Calculated properties

With r2SCAN+U shifted to the HSE06 gap, we obtain for Cu₂FeIrO₄ (P3̄m1) a calculated blueshift of the absorption onset from the bandgap of 0.02 eV, a direct-transition absorption onset at α = 10 × 10⁴ cm⁻¹ of 2.00 eV, an α at 589 nm (direct transitions only) of 7.3 per μm and an ideal solar cell efficiency for a 0.5 μm thick absorber with direct absorption only of 29.2 %. With r2SCAN+rVV10, we obtain for NaTl₂YBr₆ (P2₁/c) a shortest Y–Br bond length of 2.78 Å, a shortest Na–Br bond length of 2.88 Å and a shortest Tl–Br bond length of 3.27 Å. With r2SCAN meta-GGA, we obtain for CaIrTeO₆ (P3̄1c) a hole eff. mass (ab plane) of 2.3 m_0. Calculations on LaNiIn₄ (Pmma) with r2SCAN meta-GGA yield a volume-specific absorption cross-section σ_abs/V of a small sphere in H₂O (400–700 nm) of 12 μm²/μm³ and a volume-specific absorption cross-section σ_abs/V of a small sphere in H₂O (700–1350 nm) of 3.5 μm²/μm³. With r2SCAN meta-GGA, we obtain for Ba₂ZnGe₂OS₆ (P4̄2₁m) a temperature derivative of thermal pressure in the a direction at 300 K of 1.4 MPa/K, a b-axis thermal pressure coefficient at 300 K of 1.4 MPa/K and a thermal pressure slope ∂P_th/∂T along c at 300 K of 1.5 MPa/K. With r2SCAN meta-GGA, we obtain for TiCrMo₂C₂N₂ (P3m1) (1 + 1 superlattice) a total magnetic moment per atom of 0.10 Bohr magnetons per atom. Calculations on YMnC₂ (Amm2) with r2SCAN meta-GGA yield a 44 component of the elastic stiffness tensor in Voigt notation of 122 GPa, a 55 component of the elastic stiffness tensor in Voigt notation of 83.0 GPa and a 66 component of the elastic stiffness tensor in Voigt notation of 87.7 GPa. With r2SCAN + spin-orbit coupling, we obtain for RbCrIO₆ (C2) a magnetic anisotropy constant K of 0.033 MJ/m³ and an anisotropy energy E_ani of 0.029 meV per magnetic atom. Calculations on GaRuNbO₆ (P1̄) with r2SCAN meta-GGA yield an average volume per atom of 10.7 Å3/atom. With r2SCAN meta-GGA, we obtain for β-NaLiSO₄ (P31c) an ε(0) of 6.3. Calculations on Gd3Si2B2 (Immm) with r2SCAN meta-GGA yield an average volume per atom of 17.9 Å3/atom. Calculations on Au3TeSe3Br (R3m) with PET-OMat-S (machine-learned potential) yield an average volume per atom of 30.4 Å3/atom.